First-principles data

HfTi3N2 (Amm2)
functional: r²SCAN+rVV10
volume of the unit cell (12 atoms): 155.6 Å³
volume per atom: 12.97 Å³

ZnHgTe<sub>2</sub> (R3m, rhombohedral)
functional: Stillinger-Weber (force field)
cell volume V (hexagonal axes): 370.6 Å³
number of formula units Z: 3
volume per atom: 30.88 Å³

Zr3FeZn2 (P4/mmm)
functional: PBEsol
volume of the unit cell (6 atoms): 102.3 Å³

FeMn<sub>2</sub>Si (F-43m, cubic)
functional: PBEsol
remark: not the ground state; doubtful
unit cell volume (16 atoms): 169.3 Å³

AlNi<sub>5</sub>P (P4/mmm, tetragonal)
functional: r2SCAN
unit cell volume: 79.17 Å³
number of formula units Z: 1

Li2(NH3)Te (P3m1)
functional: vdW-DF3-opt2
volume of the unit cell: 112.3 Å³
number of formula units Z: 1

HfSn4S10 (C2/m)
functional: rVV10
unit cell volume (30 atoms): 705.9 Å³

SnSe (P6<sub>3</sub>/mmc, hexagonal)
functional: PBE
unit-cell volume: 113.3 Å³
number of atoms in the cell: 4

rock-salt CdTe (Fm-3m)
functional: PBE
volume of the unit cell: 229.9 Å³
number of atoms in the cell: 8

InSc<sub>4</sub>N<sub>5</sub> (C2/m, monoclinic)
functional: PBEsol
unit cell volume: 228.4 Å³
number of formula units Z: 2
volume per atom: 11.42 Å³

zinc-blende SiGe (F-43m, cubic)
functional: RPBE
cell volume: 183.5 Å³
number of formula units Z: 4

GdSc2ZnN (P4/mmm)
functional: PBEsol+U+D3(BJ)
cell volume: 88.12 Å³
number of atoms in the cell: 5